Q: What does r²SCAN give for D019 NbCo3?
A: The cell volume V is 96.48 Å³ and the number of atoms in the cell is 8.

Q: What does rev-vdW-DF2 give for BaPdInAl2 (I4mm)?
A: The cell volume V is 238.2 Å³ and the number of formula units Z is 2.

Q: What does SOGGA give for PtPdSn4 (P4/mmm)?
A: The cell volume V is 132.6 Å³, the number of atoms in the cell is 6 and the volume per atom is 22.09 Å³.

Q: What does r2SCAN+D4 give for BiAsSe3 (P2_1/c)?
A: The cell volume V is 552.2 Å³, the number of formula units Z is 4 and the volume per atom is 27.61 Å³.

Q: What does r²SCAN give for Ba4SrSn5O15 (P4/mmm)?
A: The cell volume V (25 atoms) is 349.0 Å³.

Q: What does GGA-PBEsol give for Zr3CoNi2Ga3 (P-62m)?
A: The cell volume V is 136.8 Å³ and the number of formula units Z is 1.

Task: estimate the GGA-PBE result for IrSnO4 (Cmmm).
Answer: cell volume V 142.9 Å³ and number of formula units Z 2

Q: What does PET-OMat-S (machine-learned potential) give for WPd4 (I4/m)?
A: The cell volume V (Z = 2) is 151.5 Å³.

Task: estimate the GGA-PBE result for Nb8C4Te7 (P3m1).
Answer: cell volume V (19 atoms) 419.1 Å³

Task: estimate the GGA-PBEsol result for rock salt vanadium carbide (Fm-3m).
Answer: cell volume V 70.40 Å³, number of formula units Z 4 and volume per atom 8.800 Å³

Q: What does PET-OMAD-S (machine-learned potential) give for CaMg2Sb2 (P-3m1)?
A: The cell volume V is 138.4 Å³ and the number of atoms in the cell is 5.

Task: estimate the GGA-PBEsol result for PbSe2 (I4/mcm).
Answer: cell volume V (12 atoms) 314.0 Å³